Crystal & Space group & Theory & Result \\
\hline
orthorhombic Sr$_{2}$MnTe$_{3}$ & Pnma & DFT (r2SCAN) & average spin moment m$_{s}$ per Mn site including the moments it induces 4.92 μB \\
Ni2TiO4 & Fd-3m & r²SCAN+U & average spin moment m$_{s}$ per Ni site including the moments it induces 2 μB \\